Computed values

ZnH12TeO9 in R3, No. 146 by GGA-PBEsol => calculated direct gap Eg,dir 4.317 eV